DFT results

compound & space group & method & remark & total magnetic moment [μB/formula unit] \\
\hline
Mn$_5$S$_8$ & C2/m, no. 12 & DFT (LDA) & - & 1.52 \\
Mn$_3$FeZn$_2$Al$_2$ & Fmmm, no. 69 & WC & another spin order may be lower & 9.81 \\
L10 MnPd & - & HISS & - & 0.00 \\
ilmenite-type MgGeO$_3$ & - & r²SCAN+rVV10 & - & 0.00 \\
Cu$_4$MnSe$_4$ & I-42m, no. 121 & optPBE-vdW & - & 3.00 \\
MnCrIr$_6$Si$_8$ & R3, no. 146 & DFT-PBEsol & another spin order may be lower & 2.80 \\
NdOBr & P4/nmm, no. 129 & HISS & other calculations of this phase find no net moment & 3.0 \\
Cr$_3$NAs & I4/mcm, no. 140 & HSE12 & - & 3.88 \\
NbWS$_5$ & P2$_1$/m, no. 11 & r²SCAN+rVV10 & - & 0.00 \\
Ac$_3$FeAl$_2$O$_9$ & P-3m1, no. 164 & r²SCAN+U & - & 0.00 \\
CsFeF$_3$ & C2/c, no. 15 & r²SCAN+U & - & 1.33 \\
Bi12FeO20 & I222 & r²SCAN+U & - & 4.00 \\
Sc$_4$NiTe & Pnma, no. 62 & r²SCAN+rVV10 & - & 0.00 \\
NaBa$_7$W$_8$O$_{32}$ & I-4, no. 82 & B3LYP & - & 1.00 \\
Bi4O7 & P-1 & r²SCAN+rVV10 & - & 0.00 \\
Ba$_2$TaMoO$_6$ & Fm-3m, no. 225 & r²SCAN+U & - & 0.00 \\
Yb$_4$Sb$_2$O & I4/mmm, no. 139 & r²SCAN+rVV10 & - & 0.00 \\
CoIBr & Cc, no. 9 & r²SCAN+U+rVV10 & - & 0.00 \\
K$_2$FeF$_6$ & C2/m, no. 12 & DFT (r2SCAN) & - & 0.00 \\
GeC$_3$F & P-3m1, no. 164 & r²SCAN+rVV10 & - & 0.00 \\
NdTaO$_4$ & P2$_1$, no. 4 & DFT (r2SCAN) & 4f moments left out & 0.00 \\
ScLuTi$_2$O$_6$ & P-3m1, no. 164 & DFT (r2SCAN) & another spin order may be lower & 0.60 \\
C2H4CuN8O2 & P-1 & r²SCAN+rVV10 & - & 1.00 \\
SrGa$_2$(SeO$_3$)$_4$ & P-1, no. 2 & hybrid DFT (HSE06) & - & 0.00 \\
V8CrAl2 & C2/m & DFT (r2SCAN) & - & 0.00 \\
Ba$_4$Mn$_3$Ti(P$_2$O$_7$)$_4$ & P1, no. 1 & r²SCAN+U & the magnetic order is undecided & 7.00 \\
Y$_2$O(PO$_4$)F & Cc, no. 9 & DFT (r2SCAN) & - & 0.00 \\
LiFeSe2 & I41/amd & DFT (r2SCAN) & another spin order may be lower & 3.09 \\
MnPtS$_4$ & P2/m, no. 10 & LDA (VWN)+U & another spin order may be lower & 3.03 \\
LaMnGe & P4/nmm, no. 129 & DFT (LDA) & other calculations of this phase find no net moment & 1.52 \\
Li$_3$AgH$_4$ & Pmn2$_1$, no. 31 & HSE06+D3 & - & 0.00 \\
MoTeSe & Pnnm, no. 58 & DFT (r2SCAN) & - & 0.00 \\